YPtZn2Al (Imm2, #44) / r²SCAN / plasma energy: 5.91 eV / vF,rms: 7.12 ×10⁵ m/s / ρ0λ product: 10.4 ×10⁻¹⁶ Ω m² / ωp,min: 5.40 eV / maximum plasma frequency: 6.62 eV / resistivity scaling figure of merit ρλ for the best axis: 8.51 ×10⁻¹⁶ Ω m²
Li3VOF5 (P1, #1) / MS-B86bl / largest local spin magnetic moment μ_spin: 1.047 μ_B
(10-10)-oriented Sc2(HPO3)3 surface (P6_3/m, #176), outermost layer H, subsurface P, from the bulk band edges / HSE06 / surface ionisation energy: 8.30 eV
Hf3Co2Rh (P4/mmm, #123) / r²SCAN / shear modulus μ: 72.3 GPa / E: 189 GPa / Poisson's ratio σ: 0.31 / ρ_calc: 12.8 g/cm^3 / B: 164 GPa / elastic anisotropy (universal index): 0.06
MnH2S2 (C2/m, #12) / r2SCAN+rVV10 / energy above the convex hull: 79 meV atom⁻¹ / cohesive energy (E_coh): 3.32 eV per atom / ρ_calc: 2.51 g/cm^3
Sr2Pd3PtZn4 (P-4m2, #115) / r²SCAN / L* (CIELAB colour): 85 / redness (a*): -2 / CIELAB b*: 12 / CIE 1976 a,b chroma: 12
LaRh (010) (Cmcm)/K2SiF6 (111) (Fm-3m) stack / r2SCAN+rVV10 / closest atomic contact across the interface: 2.87 Å / interfacial dipole shift: 1.60 eV
Ca6SbAs3 (Cmc2_1, #36) / r2SCAN+rVV10 / energy above the convex hull: 86 meV atom⁻¹ / cohesive energy (E_coh): 3.78 eV per atom / ρ_calc: 3.20 g/cm^3 / formation enthalpy with spin-orbit coupling: -1.257 eV per atom